{"formula": "ordered MgSi0.5Ge0.5O3", "sg": "No. 1", "case": "+0.75% uniaxial deformation along [001]", "xc": "r2SCAN", "computed band gap [eV]": 1.22}
{"formula": "strontium nitride fluoride(210) slab", "sg": "No. 227", "case": "outermost layer N (out of Sr2N2F2), subsurface Sr, Sr2NF2 (out of Sr2N2F2) and Sr", "xc": "r2SCAN", "position of filled surface states above the valence band edge [eV]": 0.49, "E_CBM − ESS (lowest unoccupied surface state) [eV]": 0.90, "isotropic part of the surface stress tensor (positive for tension) [N/m]": 0.1}
{"formula": "MnCo2", "sg": "No. 65", "xc": "r2SCAN", "abs. cross section per particle volume (small sphere in water, 400–700 nm) [μm²/μm³]": 13, "abs. cross section per particle volume (small sphere in water, 700–1350 nm) [μm²/μm³]": 4.4}
{"formula": "Mg2Ge3O8", "sg": "No. 12", "case": "p-type conduction", "xc": "HSE06 + SOC", "thermoelectric power at 900 K and a carrier density of 1e+18 cm⁻³ [uV/K]": 883, "thermoelectric power at 900 K and a carrier density of 1e+19 cm⁻³ [uV/K]": 685, "thermoelectric power at 900 K and a carrier density of 1e+20 cm⁻³ [uV/K]": 487, "thermoelectric power at 900 K and a carrier density of 1e+21 cm⁻³ [uV/K]": 288}